Calculated properties

Fe₃Zn₄ [I4/mmm, #139] | r2SCAN | nearest-neighbour Fe–Fe distance 2.57 Å | nearest-neighbour Zn–Zn distance 2.57 Å
GaSnO3 [P-31m] | PBEsol | static dielectric constant κ 9.5